Simulation summary

Calculations on AgMn2Cl8 [P-1, triclinic] with r²SCAN+U+rVV10 yield a magnetic moment of 0.00 μB/formula unit.